Calculated properties

Q: What does r²SCAN+rVV10 give for monoclinic Bi2In4S9(001) on cubic AlSb(110)?
A: The work of interfacial separation is 0.790 J/m2, the minimum distance across the interface d_min is 2.30 Å and the interface dipole (ID) is -0.404 eV.

Task: estimate the rSCAN result for Hf2ZrRh (space group P4/mmm).
Answer: volume per atom 20 Å^3/atom

Q: What does r2SCAN give for the (110) surface of CaY2Au2CuIn3 (space group Amm2) (3.6 Å film)?
A: The surface energy per unit area is 1.1 J/m2.

Task: estimate the r2SCAN result for BaCoZnAl (space group R3m) (remark: doubtful).
Answer: length of lattice vector c 17.24 Å

Task: estimate the r2SCAN result for amorphous Co57P24Si19 (remark: a learned potential made the glass).
Answer: density (d) 6.850 g/cm^3, mean coordination number 10.3, bond length averaged over all bonds 2.435 Å and formation energy per atom (E_form) -0.254 eV per atom

Q: What does r2SCAN give for Ta2Mn3Al (space group P63/mmc)?
A: The reflectance at 450 nm is 53 %, the reflectance at 550 nm is 55 %, the reflectance at 633 nm is 59 % and the reflectance at 650 nm is 59 %.

Q: What does r2SCAN give for L11 PtCu?
A: The average vibrational frequency of the platinum atoms is 126 1/cm and the average vibrational frequency of the copper atoms is 156 1/cm.

Task: estimate the r²SCAN+rVV10 and r²SCAN result for BiSbF8 (space group P21/m).
Answer: frequency ω of the strongest infrared-active mode 193 1/cm, integrated intensity of the strongest infrared absorption band 584 km/mol, sum of IR intensities 2710 km/mol and highest infrared-active longitudinal optical mode frequency 710 1/cm

Q: What does PBEsol give for Ba4AlIn3Sn4H4 (space group P3m1)?
A: The directionally averaged hole effective mass (harmonic mean) is 0.074 m0 and the ΔE_mix vs. P3m1 BaInSnH and P3m1 BaAlSnH is 1.409 meV per atom.

Q: What does HSE06 give for CoMn3O8 (space group R-3m)?
A: The highest Mn on-site moment magnitude within atom-centered spheres is 2.69 Bohr magnetons and the highest Co on-site moment magnitude within atom-centered spheres is 1.13 Bohr magnetons.

Task: estimate the r²SCAN+rVV10 result for MgAuInSe3 (space group Cm).
Answer: magnetic moment per atom 0.0 μB per atom

Task: estimate the r²SCAN+rVV10 result for SrHfSe3 (space group Cmcm).
Answer: shear modulus 38 GPa and elastic modulus 96 GPa

Q: What does HSE06 give for ZrSnO4 (space group I-4m2) (+2.4% isotropic strain within the (001) plane)?
A: The calculated electronic band gap is 4.7 eV.

Q: What does optB88-vdW give for a (100)-oriented CaCuAl surface (space group I4/mmm) (8.6-Å-thick slab) (remark: doubtful: it includes the strain energy of another functional's geometry)?
A: The surface energy per unit area is 1.0 J/m2.

Task: estimate the r2SCAN result for LuCu2O4 (space group C2/c).
Answer: √⟨u²⟩ per Cartesian component for Lu at 0 K 0.029 Å, √⟨u²⟩ per Cartesian component for Cu at 0 K 0.037 Å and √⟨u²⟩ per Cartesian component for O at 0 K 0.052 Å

Q: What does r2SCAN give for La5Zn2 (space group Ibam)?
A: The theoretical density is 6.46 g/cm^3.

Q: What does r²SCAN+rVV10 give for C24H20Br2N2O4 (space group P-1)?
A: The volume per atom is 10 Å^3/atom.

Task: estimate the r2SCAN result for PtNi (space group R-3m) (-1% biaxial strain in the (11-20) plane).
Answer: min. optical phonon freq. at Γ (imag. as negative) 132.3 1/cm

Q: What does r2SCAN give for LaSb3O9 (space group Cmcm)?
A: The vibrational free energy at 50 K is 71 meV per atom, the vibrational free energy at 100 K is 70 meV per atom, the vibrational free energy at 200 K is 62 meV per atom, the vibrational free energy at 298 K is 46 meV per atom, the vibrational free energy at 600 K is -36 meV per atom and the vibrational free energy at 1000 K is -200 meV per atom.

Q: What does r2SCAN give for Ir3Zn (space group I4/mmm)?
A: The absorptive part of the interband relative permittivity at 0.5 eV is 51, the absorptive part of the interband relative permittivity at 0.75 eV is 67, the absorptive part of the interband relative permittivity at 1 eV is 59, the absorptive part of the interband relative permittivity at 1.25 eV is 52, the absorptive part of the interband relative permittivity at 1.5 eV is 48 and the absorptive part of the interband relative permittivity at 2 eV is 36.

Q: What does r2SCAN give for D019 WCo3 (-3% isotropic strain within the (0001) plane) (remark: without LO-TO splitting)?
A: The top zone-centre optical mode is 345 1/cm.

Task: estimate the r2SCAN result for Sc8RuSn2 (space group Immm).
Answer: Sc 3d PDOS at EF (states/eV/Sc atom) 0.85, Ru 4d PDOS at EF (states/eV/Ru atom) 0.20, Sn 5s PDOS at EF (states/eV/Sn atom) 0.009 and Sn 5p PDOS at EF (states/eV/Sn atom) 0.12

Task: estimate the r²SCAN+U result for Rb2MgV3F12 (space group C2/m).
Answer: magnetic moment per atom 0.4 μB per atom

Q: What does r2SCAN give for AcRuAsH (space group P4/nmm)?
A: The absorptive part of the interband relative permittivity at 0.5 eV is 27, the absorptive part of the interband relative permittivity at 0.75 eV is 4.2, the absorptive part of the interband relative permittivity at 1 eV is 6.2, the absorptive part of the interband relative permittivity at 1.25 eV is 9.5, the absorptive part of the interband relative permittivity at 1.5 eV is 8.6 and the absorptive part of the interband relative permittivity at 2 eV is 14.